{"formula": "Ni2CaAs2(101)", "sg": "I4/mmm, no. 139", "case": "half a plane of Ca termination above Ni", "xc": "DFT (r2SCAN)", "E_vac − E_F [eV]": 3.2}
{"formula": "ZnAlSb2", "sg": "I-42d", "xc": "r2SCAN+rVV10", "3d-projected local density of states at the Fermi level per eV per zinc atom": 0.040, "3p-projected local density of states at the Fermi level per eV per aluminum atom": 0.17, "5s-projected local density of states at the Fermi level per eV per antimony atom": 0.016, "5p-projected local density of states at the Fermi level per eV per antimony atom": 0.97}
{"formula": "TiTaSi", "sg": "P-62m, no. 189", "xc": "PET-OMat-S (machine-learned potential)", "G_Hill [GPa]": 95.14, "E_VRH [GPa]": 241.1, "second-order elastic constant C11 [GPa]": 304.1, "second-order elastic constant C12 [GPa]": 95.59, "second-order elastic constant C13 [GPa]": 130.2, "second-order elastic constant C33 [GPa]": 236.8}
{"formula": "EuSrNa2F8", "sg": "I-4m2, no. 119", "xc": "hybrid DFT (HSE06)", "calculated band gap E_g [eV]": 0.5}
{"formula": "BiMg3Al5Te9", "sg": "P1", "xc": "r2SCAN+rVV10", "B_0 [GPa]": 32}
{"formula": "Al6TiSc", "sg": "P4/mmm, no. 123", "xc": "DFT (r2SCAN)", "elastic constant C11 [GPa]": 204, "elastic constant C12 [GPa]": 54.0, "elastic constant C13 [GPa]": 54.3, "elastic constant C33 [GPa]": 203, "elastic constant C44 [GPa]": 79.8, "elastic constant C66 [GPa]": 78.7}
{"formula": "Zr3Tl2S6", "sg": "C2/m, no. 12", "xc": "DFT (r2SCAN)", "volume per atom [Å³/atom]": 25}
{"formula": "RhNiF6", "sg": "R-3, no. 148", "case": "-2.4% biaxial strain in the (0001) plane", "xc": "hybrid DFT (HSE06)", "net magnetic moment μ [μB per atom]": 0.4}
{"formula": "BaSnF6", "sg": "R-3", "case": "Ni on Sn's site, in the growth that favours it most", "xc": "r2SCAN with HSE06 band edges", "formation energy with the Fermi level at midgap [eV]": 0.27}
{"formula": "SnMgF4", "sg": "P-1, no. 2", "case": "p-type conduction", "xc": "r2SCAN+SOC", "absolute Seebeck coefficient S(T = 600 K) at doping level N = 1e+18 cm⁻³ [uV/K]": 694, "absolute Seebeck coefficient S(T = 600 K) at doping level N = 1e+19 cm⁻³ [uV/K]": 496, "absolute Seebeck coefficient S(T = 600 K) at doping level N = 1e+20 cm⁻³ [uV/K]": 298, "absolute Seebeck coefficient S(T = 600 K) at doping level N = 1e+21 cm⁻³ [uV/K]": 112}
{"formula": "SrMg5Pt2", "sg": "Immm", "xc": "DFT (r2SCAN)", "width of the hyperbolic frequency range [eV]": 0.00, "mean ε2 over 800–2500 nm (interband only, no Drude term)": 35}
{"formula": "BiLa2CaN", "sg": "P4/mmm, no. 123", "xc": "r2SCAN+rVV10", "density of states at the Fermi level [per eV per atom]": 0.64}
{"formula": "C5H8LiNO4", "sg": "P1, no. 1", "xc": "r2SCAN+rVV10", "in-plane m_e* [m_0]": 5.0, "electron density-of-states effective mass [m_0]": 6.5, "effective density of states at the conduction band edge at 300 K [cm^-3]": 4.2e+20, "energy distance from the lowest conduction band to the next [eV]": 0.07, "hole effective mass [m_0]": 5.0, "m_h* (∥ layers) [m_0]": 3.4}
{"formula": "TaCaSbO6", "sg": "P-31c, no. 163", "xc": "DFT (r2SCAN)", "ratio of bulk to shear moduli (K/G)": 2.05, "longitudinal sound velocity v_L [km/s]": 5.47, "sound velocity v_T (shear mode) [km/s]": 2.97, "average sound velocity [km/s]": 3.32, "Debye temp. [K]": 416, "κ_ph,min [W/mK]": 1.1}
{"formula": "WK2O4", "sg": "C2/m, no. 12", "xc": "hybrid DFT (HSE06)", "calculated band gap E_g [eV]": 6.2}
{"formula": "InRu4Zr3(11-23)", "sg": "R-3m, no. 166", "xc": "DFT (r2SCAN)", "surface energy σ [J m⁻²]": 2.3}
{"formula": "SrCd2P2", "sg": "P-3m1", "xc": "HSE06+SOC", "intrinsic carrier concentration n_i at T = 900 K [cm^-3]": 2.7e+15}
{"formula": "Cs5TaO4F2", "sg": "Amm2", "xc": "r2SCAN+rVV10", "⟨V_Bader⟩(Cs) [Å^3]": 35.3, "⟨V_Bader⟩(Ta) [Å^3]": 12.8, "⟨V_Bader⟩(O) [Å^3]": 19.7, "⟨V_Bader⟩(F) [Å^3]": 17.7}
{"formula": "UPm2Ca3N6", "sg": "C2/m, no. 12", "xc": "DFT (r2SCAN)", "average electron effective mass [m_0]": 3.20}
{"formula": "a-Ta0.59Al0.18Zr0.18Ba0.05O2.155", "xc": "r2SCAN+rVV10", "remark": "a learned potential made the glass; this method failed its lab check; its conductivities tend to be low", "Allen-Feldman thermal conductivity at 300 K [W/mK]": 0.728, "300 K thermal diffusivity [mm²/s]": 0.324}
{"formula": "ZnRh2Sc", "sg": "Fm-3m, no. 225", "xc": "DFT (r2SCAN)", "B_0 [GPa]": 169}
{"formula": "monoclinic ZrO2", "sg": "P21/c, no. 14", "case": "interstitial F neighboring a F atom occupying an O lattice site", "xc": "PBE0", "remark": "F_O–F_i can rearrange into a lower defect", "charge-state transition level (+/0) referenced to the VBM [eV]": 1.08, "charge-state transition level (0/-) referenced to the VBM [eV]": 5.53}
{"formula": "Ag2CaSiTe4", "sg": "I-42m, no. 121", "xc": "r2SCAN+rVV10", "E_hull [meV per atom]": 83, "atomisation energy per atom [eV atom⁻¹]": 3.39, "ρ [g/cm³]": 5.10, "formation enthalpy with spin-orbit coupling [eV atom⁻¹]": -0.454}
{"formula": "AlGaAg2Se4", "sg": "I-42m, no. 121", "xc": "DFT-PBEsol", "G_Hill [GPa]": 18.06, "E_VRH [GPa]": 49.32, "second-order elastic constant C11 [GPa]": 71.91, "second-order elastic constant C12 [GPa]": 53.33, "second-order elastic constant C13 [GPa]": 54.03}